## monoclinic Ca₄MgNi₃Si₈O₂₄ (C2)
r2SCAN+U results
elastic constant (C11): 221 GPa
elastic constant (C12): 85.3 GPa
elastic constant (C13): 68.5 GPa
elastic constant (C22): 187 GPa
elastic constant (C23): 69.9 GPa
elastic constant (C33): 284 GPa

## Gd2BiO2 (I4/mmm), dilute Sb solute
r2SCAN meta-GGA results
remark: it replaces Bi; with a chemical potential of -1.4 eV for the replaced atom
heat of solution from its element: -1.59 eV

## monoclinic Nb₅TiC₆ (C2/m), (0 1 0) facet, d_slab = 4.7 Å
HSE06 hybrid DFT results
calculated band gap: 0.00 eV

## Pb5STe4 (R-3m)
DFT (PBEsol) results
elastic Debye temperature: 190.9 K